orthorhombic calcium rhodium boride (CaRh₂B₂) (space group #70), (001) facet, top layer Rh, then CaB₂ by r2SCAN meta-GGA => outward shift δz of outer Rh atoms with respect to mid-slab -0.20 Å
Na2MgCl4 (space group Pbam), (010) surface, ending in Cl over Na by r2SCAN meta-GGA => outward shift δz of outer Cl atoms with respect to mid-slab -0.08 Å
MnCo4Ga5 (space group P4/mmm), (001) surface, ending in half a plane of Mn over Ga by r2SCAN meta-GGA => outward shift δz of outer Mn atoms with respect to mid-slab -0.04 Å
CoNiAl2 (space group P4/mmm), (102) surface, ending in CoNiAl2 over CoNiAl2 by r2SCAN meta-GGA => outward shift δz of outer Al atoms with respect to mid-slab 0.05 Å, outward shift δz of outer Co atoms with respect to mid-slab -0.01 Å, outward shift δz of outer Ni atoms with respect to mid-slab -0.12 Å
NiAsO2 (space group P2/c), (001) surface, ending in O over NiAs by r2SCAN meta-GGA => outward shift δz of outer O atoms with respect to mid-slab -0.11 Å
L10 TiIr, (001) facet, top layer a half layer of Ti, then Ir by r2SCAN meta-GGA => outward shift δz of outer Ti atoms with respect to mid-slab -0.38 Å
La3InO6 (space group Cmc21), (010) surface, ending in 2 O over O and 3 La by r2SCAN meta-GGA => outward shift δz of outer O atoms with respect to mid-slab -0.29 Å
Mo3NiB3 (space group Cmcm), (100) surface, ending in Mo3NiB3 over Mo3NiB3 by r2SCAN meta-GGA => outward shift δz of outer Mo atoms with respect to mid-slab -0.12 Å, outward shift δz of outer Ni atoms with respect to mid-slab -0.06 Å, outward shift δz of outer B atoms with respect to mid-slab -0.11 Å
CrBr3 (space group R-3), (01-15) surface, ending in Br over Br by r2SCAN+U+rVV10 => outward shift δz of outer Br atoms with respect to mid-slab -0.04 Å
monoclinic Ta₁₀W intermetallic (space group #12), (010) facet, top layer Ta₁₀W, then Ta₁₀W by r2SCAN meta-GGA => outward shift δz of outer Ta atoms with respect to mid-slab -0.10 Å, outward shift δz of outer W atoms with respect to mid-slab -0.18 Å
rhombohedral CaGa₂As₂O₇ (space group #155), (101̄4) facet, top layer O, then Ga, O and O by r2SCAN meta-GGA => outward shift δz of outer O atoms with respect to mid-slab -0.12 Å
Mn₃RhN antiperovskite, (110) facet, top layer a half layer of Mn, then MnRhN by r2SCAN meta-GGA => outward shift δz of outer Mn atoms with respect to mid-slab -0.25 Å
ilmenite-type silver antimonate, (0001) facet, top layer Ag, then 3 O by r2SCAN meta-GGA => outward shift δz of outer Ag atoms with respect to mid-slab -0.28 Å
HgZn3Te4 (space group Pmn21), (110) surface, ending in HgTe over ZnTe by r2SCAN+rVV10 => outward shift δz of outer Te atoms with respect to mid-slab 0.11 Å, outward shift δz of outer Hg atoms with respect to mid-slab -0.61 Å
TlSe-type thallium monosulfide, (301) facet, top layer S, then 2 Tl by r2SCAN+rVV10 => outward shift δz of outer S atoms with respect to mid-slab 0.00 Å
trigonal bismuth aluminum iridium oxide (BiAlIrO₆) (space group #163), (101̄0) facet, top layer Al (out of AlIr), then a half layer of O, a half layer of O, Ir (out of AlIr) and Bi₂O₄ by r2SCAN meta-GGA => outward shift δz of outer Al atoms with respect to mid-slab -0.44 Å
monoclinic bismuth indium oxide (BiInO₄) (space group #13), (110) facet, top layer 2 O, then BiIn by r2SCAN meta-GGA => outward shift δz of outer O atoms with respect to mid-slab -0.01 Å
Ba2YAlO5 (space group P21/c), (10-1) surface, ending in half a plane of Ba over Ba, O, O, YO2, Al2O2, YO2, O, O, Ba and 2 Ba by r2SCAN meta-GGA => outward shift δz of outer Ba atoms with respect to mid-slab -0.19 Å
BaCaFeF7 (space group P2/c), (111) surface, ending in F over 3 F by r2SCAN+U => outward shift δz of outer F atoms with respect to mid-slab -0.17 Å
orthorhombic Sr₅In₂Bi₆ intermetallic (space group #55), (100) facet, top layer Bi (out of SrBi), then Sr (out of SrBi₂), In, Sr, Bi, SrBi, 2 Bi (out of SrBi₂), Sr (out of SrBi) and In by r2SCAN+rVV10 => outward shift δz of outer Bi atoms with respect to mid-slab -0.04 Å
tetragonal strontium silicide (Sr₅Si₃) (space group #140), (001) facet, top layer a half layer of Si, then 2 Sr by r2SCAN meta-GGA => outward shift δz of outer Si atoms with respect to mid-slab -0.75 Å
MnV4Se8 (space group F-43m), (100) surface, ending in 2 Se over 2 Se and 2 V by r2SCAN meta-GGA => outward shift δz of outer Se atoms with respect to mid-slab 0.16 Å
cubic IrSn₂ intermetallic (space group #225), (110) facet, top layer IrSn₂, then IrSn₂ by r2SCAN meta-GGA => outward shift δz of outer Ir atoms with respect to mid-slab -0.13 Å, outward shift δz of outer Sn atoms with respect to mid-slab 0.02 Å
orthorhombic Mg₂OSe (space group #59), (010) facet, top layer Mg₂OSe, then Mg₂OSe by r2SCAN meta-GGA => outward shift δz of outer Se atoms with respect to mid-slab 0.11 Å, outward shift δz of outer O atoms with respect to mid-slab -0.03 Å
Ni2SiO4 (space group Pnma), (100) surface, ending in Ni over 2 O by r2SCAN+U => outward shift δz of outer Ni atoms with respect to mid-slab -0.38 Å
cubic HoAu intermetallic (space group #221), (110) facet, top layer HoAu, then HoAu by r2SCAN meta-GGA => outward shift δz of outer Ho atoms with respect to mid-slab 0.05 Å, outward shift δz of outer Au atoms with respect to mid-slab -0.22 Å
monoclinic scandium cobalt silicide (Sc₃Co₂Si₄) (space group #12), (100) facet, top layer a half layer of Sc, then Si by r2SCAN meta-GGA => outward shift δz of outer Sc atoms with respect to mid-slab -0.38 Å
hexagonal BaGa(BO₃)F₂ (space group #176), (101̄2) facet, top layer F (out of OF), then O (out of OF) and F by r2SCAN meta-GGA => outward shift δz of outer F atoms with respect to mid-slab -0.19 Å
cubic lutetium tin carbide (Lu₃SnC) (space group #221), (110) facet, top layer a half layer of Lu, then LuSnC by r2SCAN meta-GGA => outward shift δz of outer Lu atoms with respect to mid-slab -0.24 Å
t-triiron boride (space group #82), (100) facet, top layer Fe, then B by r2SCAN meta-GGA => outward shift δz of outer Fe atoms with respect to mid-slab -0.24 Å
Rb2Li2GeO4 (space group P-1), (010) surface, ending in Li over Rb, O and O by r2SCAN meta-GGA => outward shift δz of outer Li atoms with respect to mid-slab -2.34 Å
rhombohedral BaPb₂(CO₃)₂F₂ (space group #166), (0001) facet, top layer Pb, then CO₃ by r2SCAN+rVV10 => outward shift δz of outer Pb atoms with respect to mid-slab 0.00 Å